Calculated properties

Crystal	Space group	Theory	Result
Ag5AlCl8	I-4m2, #119	r2SCAN+rVV10	n-type DOS effective mass 0.50 mₑ; effective density of states for electrons at T = 300 K 8.8e+18 cm^-3; energy separation between the two lowest conduction bands 1.69 eV; hole effective mass 2.4 mₑ; hole density-of-states effective mass 6.5 mₑ; effective DOS N$_v$ (T = 300 K) 4.2e+20 cm^-3
Na$_5$GaGe$_2$	No. 11	DFT (r2SCAN)	n-type DOS effective mass 0.16 mₑ; effective density of states for electrons at T = 300 K 1.6e+18 cm^-3; energy separation between the two lowest conduction bands 0.44 eV; hole effective mass 1.0 mₑ; hole density-of-states effective mass 2.0 mₑ; effective DOS N$_v$ (T = 300 K) 7.2e+19 cm^-3
C$_8$H$_{16}$N$_4$S$_2$	No. 2	r2SCAN+rVV10	n-type DOS effective mass 6.8 mₑ; effective density of states for electrons at T = 300 K 4.4e+20 cm^-3; energy separation between the two lowest conduction bands 0.15 eV; hole effective mass 3.8 mₑ; hole density-of-states effective mass 7.6 mₑ; effective DOS N$_v$ (T = 300 K) 5.3e+20 cm^-3
C$_2$H$_6$N$_6$O$_2$	No. 9	r2SCAN+rVV10	n-type DOS effective mass 17 mₑ; effective density of states for electrons at T = 300 K 1.8e+21 cm^-3; energy separation between the two lowest conduction bands 0.00 eV; hole effective mass 6.1 mₑ; hole density-of-states effective mass 7.2 mₑ; effective DOS N$_v$ (T = 300 K) 4.8e+20 cm^-3
hexagonal Y(OH)$_3$	-	DFT (r2SCAN)	n-type DOS effective mass 0.62 mₑ; effective density of states for electrons at T = 300 K 1.2e+19 cm^-3; energy separation between the two lowest conduction bands 1.70 eV; hole effective mass 1.3 mₑ; hole density-of-states effective mass 1.4 mₑ; effective DOS N$_v$ (T = 300 K) 4.4e+19 cm^-3
K$_3$NpSb$_2$Se$_6$	No. 12	r2SCAN+rVV10	n-type DOS effective mass 1.1 mₑ; effective density of states for electrons at T = 300 K 3.1e+19 cm^-3; energy separation to the next conduction band of the same spin 0.30 eV; hole effective mass 36 mₑ; hole density-of-states effective mass 12 mₑ; effective DOS N$_v$ (T = 300 K) 1e+21 cm^-3
BaSr$_3$Bi$_2$O	No. 107	r2SCAN+rVV10	n-type DOS effective mass 0.29 mₑ; effective density of states for electrons at T = 300 K 4e+18 cm^-3; energy separation between the two lowest conduction bands 0.61 eV; hole effective mass 0.33 mₑ; hole density-of-states effective mass 1.3 mₑ; effective DOS N$_v$ (T = 300 K) 3.6e+19 cm^-3
LiGaP2Se6	P-31c, #163	r2SCAN+rVV10	n-type DOS effective mass 0.23 mₑ; effective density of states for electrons at T = 300 K 2.8e+18 cm^-3; energy separation between the two lowest conduction bands 0.64 eV; hole effective mass 1.0 mₑ; hole density-of-states effective mass 3.8 mₑ; effective DOS N$_v$ (T = 300 K) 1.9e+20 cm^-3
Tl5BiSe4	C2/m	r2SCAN+rVV10	n-type DOS effective mass 0.65 mₑ; effective density of states for electrons at T = 300 K 1.3e+19 cm^-3; energy separation between the two lowest conduction bands 0.97 eV; hole effective mass 0.42 mₑ; hole density-of-states effective mass 0.99 mₑ; effective DOS N$_v$ (T = 300 K) 2.5e+19 cm^-3
Na$_2$AgP$_2$O$_7$	No. 15	DFT (r2SCAN)	n-type DOS effective mass 18 mₑ; effective density of states for electrons at T = 300 K 2e+21 cm^-3; energy separation to the next conduction band of the same spin 3.18 eV; hole effective mass 29 mₑ; hole density-of-states effective mass 18 mₑ; effective DOS N$_v$ (T = 300 K) 1.8e+21 cm^-3
Rb$_2$Ag$_2$MgBr$_6$	No. 12	r2SCAN+rVV10	n-type DOS effective mass 0.36 mₑ; effective density of states for electrons at T = 300 K 5.4e+18 cm^-3; energy separation between the two lowest conduction bands 1.54 eV; hole effective mass 1.4 mₑ; hole density-of-states effective mass 2.3 mₑ; effective DOS N$_v$ (T = 300 K) 8.9e+19 cm^-3
Fr$_3$CrF$_6$	No. 225	r2SCAN+U	n-type DOS effective mass 6.1 mₑ; effective density of states for electrons at T = 300 K 3.8e+20 cm^-3; energy separation to the next conduction band of the same spin 0.00 eV; separation between E$_c$↑ and E$_c$↓ 0.16 eV; hole density-of-states effective mass 46 mₑ; effective DOS N$_v$ (T = 300 K) 7.9e+21 cm^-3
Au$_2$TlP	No. 122	r2SCAN+rVV10	n-type DOS effective mass 1.1 mₑ; effective density of states for electrons at T = 300 K 3e+19 cm^-3; energy separation between the two lowest conduction bands 1.03 eV; hole effective mass 0.70 mₑ; hole density-of-states effective mass 3.3 mₑ; effective DOS N$_v$ (T = 300 K) 1.5e+20 cm^-3
Be(NH$_3$)$_2$F$_2$	No. 14	r2SCAN+rVV10	n-type DOS effective mass 0.56 mₑ; effective density of states for electrons at T = 300 K 1.1e+19 cm^-3; energy separation between the two lowest conduction bands 1.20 eV; hole effective mass 4.2 mₑ; hole density-of-states effective mass 6.7 mₑ; effective DOS N$_v$ (T = 300 K) 4.4e+20 cm^-3
TiV$_3$O$_8$	No. 1	r2SCAN+U	n-type DOS effective mass 2.7 mₑ; effective density of states for electrons at T = 300 K 1.1e+20 cm^-3; energy separation to the next conduction band of the same spin 0.21 eV; separation between E$_c$↑ and E$_c$↓ 0.85 eV; hole effective mass 3.6 mₑ; hole density-of-states effective mass 4.1 mₑ
NH$_4$CsCl$_2$	No. 141	DFT (r2SCAN)	n-type DOS effective mass 0.45 mₑ; effective density of states for electrons at T = 300 K 7.6e+18 cm^-3; energy separation between the two lowest conduction bands 1.31 eV; hole effective mass 2.1 mₑ; hole density-of-states effective mass 10 mₑ; effective DOS N$_v$ (T = 300 K) 8.2e+20 cm^-3
Cu$_2$ZnSiSe$_2$S$_2$	No. 5	DFT (r2SCAN)	n-type DOS effective mass 0.19 mₑ; effective density of states for electrons at T = 300 K 2.1e+18 cm^-3; energy separation between the two lowest conduction bands 0.73 eV; hole effective mass 0.94 mₑ; hole density-of-states effective mass 1.7 mₑ; effective DOS N$_v$ (T = 300 K) 5.5e+19 cm^-3
hexagonal RbMgF$_3$	-	DFT (r2SCAN)	n-type DOS effective mass 0.49 mₑ; effective density of states for electrons at T = 300 K 8.5e+18 cm^-3; energy separation between the two lowest conduction bands 0.69 eV; hole effective mass 11 mₑ; hole density-of-states effective mass 10 mₑ; effective DOS N$_v$ (T = 300 K) 8.5e+20 cm^-3
C12H18BrN4O3Re	P-1	r2SCAN+rVV10	n-type DOS effective mass 8.3 mₑ; effective density of states for electrons at T = 300 K 6e+20 cm^-3; energy separation between the two lowest conduction bands 0.00 eV; hole density-of-states effective mass 18 mₑ; effective DOS N$_v$ (T = 300 K) 1.9e+21 cm^-3; energy separation ΔE to the next valence band 0.01 eV
Pa$_2$O$_5$H$_2$	No. 65	DFT (r2SCAN)	n-type DOS effective mass 9.0 mₑ; effective density of states for electrons at T = 300 K 6.7e+20 cm^-3; energy separation between the two lowest conduction bands 0.00 eV; hole effective mass 0.78 mₑ; hole density-of-states effective mass 0.98 mₑ; effective DOS N$_v$ (T = 300 K) 2.5e+19 cm^-3
K2Ac2IrO7	R-3c	DFT (r2SCAN)	n-type DOS effective mass 9.3 mₑ; effective density of states for electrons at T = 300 K 7.1e+20 cm^-3; energy separation to the next conduction band of the same spin 0.00 eV; hole effective mass 4.0 mₑ; hole density-of-states effective mass 3.3 mₑ; effective DOS N$_v$ (T = 300 K) 1.5e+20 cm^-3
C$_{11}$H$_{11}$IN$_2$O$_2$	No. 2	r2SCAN+rVV10	n-type DOS effective mass 5.9 mₑ; effective density of states for electrons at T = 300 K 3.6e+20 cm^-3; energy separation between the two lowest conduction bands 0.10 eV; hole effective mass 3.2 mₑ; hole density-of-states effective mass 5.7 mₑ; effective DOS N$_v$ (T = 300 K) 3.4e+20 cm^-3
PdPtBr$_6$	No. 162	r2SCAN+rVV10	n-type DOS effective mass 15 mₑ; effective density of states for electrons at T = 300 K 1.4e+21 cm^-3; energy separation to the next conduction band of the same spin 0.00 eV; hole effective mass 5.5 mₑ; hole density-of-states effective mass 11 mₑ; effective DOS N$_v$ (T = 300 K) 9.1e+20 cm^-3
PbSnF$_6$	No. 148	DFT (r2SCAN)	n-type DOS effective mass 0.70 mₑ; effective density of states for electrons at T = 300 K 1.5e+19 cm^-3; energy separation between the two lowest conduction bands 2.46 eV; hole effective mass 2.6 mₑ; hole density-of-states effective mass 7.1 mₑ; effective DOS N$_v$ (T = 300 K) 4.7e+20 cm^-3